DFT results

Calculations on the 2D heterostructure PtSeS/PdS2 with HSE06 with r2SCAN's spin-orbit shift yield a theoretical lower sheet's gap of 2.21 eV and a theoretical upper sheet's gap of 2.11 eV.
Calculations on C18H8Cl2F3N5O2 [P-1] with r2SCAN+rVV10 yield a nearest neighbours (C–H) of 1.08 Å, a nearest neighbours (C–N) of 1.16 Å, a nearest neighbours (O–N) of 1.23 Å, a nearest neighbours (C–F) of 1.34 Å, a nearest neighbours (N–N) of 1.34 Å and a nearest neighbours (C–C) of 1.38 Å.
With HSE06 hybrid DFT, we obtain for a slab cut parallel to the (0001) plane of Hf2Se (roughly 12 Å in thickness, outermost Hf sites occupied by Sn) a theoretical band gap of 0.00 eV.
Calculations on Fe2Pt3Zn [P4/mmm] with r2SCAN+SOC yield a magnetic anisotropy constant of 3.05 MJ/m³, a magnetic anisotropy energy of 0.80 meV per magnetic atom, a magnetic anisotropy field of 7.6 T, a magnetic hardness parameter of 1.94, a bound on the energy product of 203 kJ/m³ and a spin magnetisation of 1.01 T.